BaBi₃ [Pm3̄m], neutral V_Ba, Ba-rich conditions by r2SCAN+rVV10 => E_f 3.12 eV